According to r2SCAN meta-GGA, Hf3NbC2N2 (space group R-3m) has an absorption of a small sphere in water (400 to 700 nm) of 37 μm²/μm³ and an absorption of a small sphere in water (700 to 1350 nm) of 2.6 μm²/μm³.
At the HSE06 hybrid DFT level, half-Heusler TiCoSb (space group F-43m) shows a computed least direct gap of 2.39 eV.
At the r2SCAN+rVV10 level, Cs2NpO2S2 (space group C2/m) shows a magnetic moment of 0.00 μB/atom.
At the HSE06 hybrid DFT level, CuScSeTe (space group R3m) ([11-20] axis strained uniaxially by -1.5%) shows a computed smallest direct gap of 1.569 eV.